Simulation summary

Formula	Symmetry	Theory	Remark	Result
orthorhombic TiSc2O5	No. 36	rigid-ion Morse (force field)	-	cell volume 399.0 Å³; number of formula units Z 4
orthorhombic WY2O6	No. 19	r²SCAN	-	cell volume 468.0 Å³; number of formula units Z 4
RbAcMo2O8	I-4	PBEsol	-	cell volume 379.9 Å³; number of formula units Z 2
tetragonal Ni6PdW	No. 123	PBEsol	-	cell volume 92.02 Å³; number of atoms in the cell 8; volume per atom 11.50 Å³
hexagonal Hg3Eu	No. 194	PBEsol	not the ground state	cell volume 195.1 Å³; number of atoms in the cell 8
tetragonal La2O2Te	No. 139	PBEsol	-	cell volume (10 atoms) 216.0 Å³
monoclinic GaAlTe2	No. 8	rVV10	-	cell volume 761.2 Å³; number of formula units Z 6
rutile-type MnF2	-	BLYP	-	cell volume 82.80 Å³; number of formula units Z 2; volume per atom 13.80 Å³